Simulation summary

r2SCAN meta-GGA run on CuAl2Cr3S8 in R3m, at 600 K finished: frequency below which heat is carried in 100 nm grains (50%) = 67 cm-1, frequency below which heat is carried in 100 nm grains (90%) = 178 cm-1
r2SCAN meta-GGA run on SrGaSbO in P6_3mc, at 600 K finished: frequency below which heat is carried in 100 nm grains (50%) = 64 cm-1, frequency below which heat is carried in 100 nm grains (90%) = 117 cm-1